We ran r2SCAN meta-GGA on YHfZr2N4 (R3m) and found that its ωp is 6.55 eV, its r.m.s. Fermi speed is 8.47 ×10⁵ m/s, its ρ0λ product is 10.5 ×10⁻¹⁶ Ω m², its minimum plasma energy ħω_p is 5.89 eV, its largest intraband plasma frequency is 6.86 eV and its ρ0λ along the best axis is 9.38 ×10⁻¹⁶ Ω m².
We ran r2SCAN meta-GGA on Heusler Cu2ZrIn and found that its ωp is 5.29 eV, its r.m.s. Fermi speed is 7.43 ×10⁵ m/s and its ρ0λ product is 13.1 ×10⁻¹⁶ Ω m².